DFT results

Mn2BS4 (space group Fd-3m, cubic) by PBE -> total spin moment 4.23 μB/formula unit
NiPdCo2 (space group Pmmm, orthorhombic) by PBEsol (remark: another spin order may be lower) -> total spin moment 4.52 μB/formula unit
CdHoIO6 (space group P-31c, trigonal) by PBE (remark: 4f moments left out) -> total spin moment 0.00 μB/formula unit
Bi11TlPd6 (space group Cm, monoclinic) by r2SCAN -> total spin moment 0.00 μB/formula unit
InRhNiTi (space group F-43m, cubic) by r2SCAN -> total spin moment 0.00 μB/formula unit
ScCdCuTl2Te4 (space group C2/m, monoclinic) by r2SCAN -> total spin moment 0.00 μB/formula unit
CoFeO3 (space group R-3, rhombohedral) by PBE+rVV10L (remark: other calculations of this phase find no net moment) -> total spin moment 3.55 μB/formula unit
alpha-MoSi2 by r2SCAN -> total spin moment 0.00 μB/formula unit